DFT results

[r²SCAN] matlockite-type BaFI [P4/nmm]: unit cell volume = 175.5 Å³, number of formula units Z = 2
[GGA-PBE] CdNaAs [No. 62]: unit cell volume = 281.2 Å³, number of formula units Z = 4
[r²SCAN] BiPdCe [No. 194]: unit cell volume (6 atoms) = 155.7 Å³
[r²SCAN] Ba2InO3F [P4/nmm]: unit cell volume = 243.0 Å³, number of atoms in the cell = 14
[GFN1-xTB (tight binding)] luzonite-type In₀.₂₅Ga₀.₇₅N: unit cell volume = 110.5 Å³, number of atoms in the cell = 8
[r²SCAN] MnCdSe₂ [No. 160] (remark: not the ground state): unit cell volume (hexagonal axes) = 327.3 Å³, number of atoms in the cell = 12
[r²SCAN] Sc₃N₂S [No. 71]: unit cell volume = 161.3 Å³, number of atoms in the cell = 12, volume per atom = 13.44 Å³
[GGA-PBEsol] AuTaZr₂N [No. 123]: unit cell volume (5 atoms) = 81.98 Å³